Computed values

| Crystal | Space group | Theory | Result |
|---|---|---|---|
| Bi2RhTe3Cl3 | P31m | r²SCAN+rVV10 | volume of the unit cell 274.9 Å³; number of formula units Z 1; volume per atom 30.55 Å³ |
| Ti3ZnC | P63/mmc | DFT-r2SCAN | volume of the unit cell 140.0 Å³; number of atoms in the cell 10 |
| BaMg₂Cu₃ | Cmmm | DFT-r2SCAN | volume of the unit cell 250.4 Å³; number of atoms in the cell 12 |
| SrRuO₃ | R3̄c | DFT-r2SCAN | volume of the unit cell (hexagonal axes) 363.9 Å³; number of atoms in the cell 30 |
| Mn₃VI₈ | R3̄m | r²SCAN+U+rVV10 | volume of the unit cell (hexagonal axes, Z = 3) 1215 Å³; volume per atom 33.75 Å³ |
| Cd₃PbSeTe₃ | R3m | DFT-r2SCAN | volume of the unit cell (hexagonal axes) 866.4 Å³; number of formula units Z 3 |
| Cd8Se5STe2 | F222 | PET-MAD-S 1.6 (machine-learned potential) | volume of the unit cell 1535 Å³; number of formula units Z 4; volume per atom 23.98 Å³ |
| Y₃Si₂O₆Cl₅ | C2/m | DFT-r2SCAN | volume of the unit cell (64 atoms) 1242 Å³ |
| Na₂Ag₃SbO₈ | R3̄ | DFT-r2SCAN | volume of the unit cell (hexagonal axes) 589.3 Å³; number of formula units Z 3; volume per atom 14.03 Å³ |
| SiC | P-6m2 | DFT-r2SCAN | volume of the unit cell 17.94 Å³; number of atoms in the cell 2 |
| zincblende ZnS | - | DFT-r2SCAN | volume of the unit cell 156.6 Å³; number of atoms in the cell 8 |
| LiMnVCl6 | P312 | r²SCAN+U+rVV10 | volume of the unit cell 195.5 Å³; number of atoms in the cell 9 |